Simulation summary

r2SCAN meta-GGA predicts that a tetragonal Nb5Mn3(001) slab [P4/mmm] (outermost layer Nb, subsurface Mn, Nb, Nb, Mn, Nb and Mn) has a WF of 4.24 eV. HSE06 hybrid DFT predicts that the N_As–Si_Ga complex in GaAs (gallium arsenide) has a defect magnetic moment μ in the q = +1 state of 0 μB and a defect magnetic moment μ in the q = -1 state of 0 μB. r2SCAN meta-GGA gives Ba2MgAu3Al4 [P-4m2] a number of 5p electrons per barium atom in filled states of 6.0, a centroid of the occupied Ba 5p PDOS (EF = 0) of -13.28 eV, a number of 5d electrons per gold atom in filled states of 9.6, a centroid of the occupied Au 5d PDOS (EF = 0) of -5.03 eV, a number of 3p electrons per aluminum atom in filled states of 2.6 and a centroid of the occupied Al 3p PDOS (EF = 0) of -2.36 eV. r2SCAN meta-GGA predicts that monoclinic Mg3In2Ga4 [C2/c] has a number of 5s electrons per indium atom in filled states of 1.4, a centroid of the occupied In 5s PDOS (EF = 0) of -4.91 eV, a number of 5p electrons per indium atom in filled states of 2.2, a centroid of the occupied In 5p PDOS (EF = 0) of -3.46 eV, a number of 4s electrons per gallium atom in filled states of 1.4 and a centroid of the occupied Ga 4s PDOS (EF = 0) of -5.77 eV. SevenNet-0 (machine-learned potential) predicts that trigonal TaMo4Ni [P3m1] (remark: doubtful: it relaxed to a cell whose proportions differ from the given one's by over 8%) has a V/N of 15.8 A^3/atom. r2SCAN+U gives triclinic ZnIn2VO6 [P1] (at a temperature of 600 K) a median free path of the heat carriers of 22 nm, a median group velocity vg of the heat carriers of 3.0 km s⁻¹ and a κ-weighted median phonon relaxation time of 6.3 ps. MACE-MPA-0 (machine-learned potential) gives tetragonal Cd3SnSe4 [I-42m] (under uniaxial strain of +2% in the [100] direction, other dimensions fixed) (remark: without LO-TO splitting) a highest Γ-point phonon frequency of 146 cm⁻¹. r2SCAN meta-GGA gives B in place of Ge or Si at the interface of NiSi0.5Ge0.5(10-1) on Si0.5Ge0.5(111) (1.88×10¹⁴ per cm²) (remark: the Fermi level reaches a band edge; an idealized interface; this method failed its lab check) an electron Schottky barrier height of 0.66 eV and a φB,p of -0.06 eV.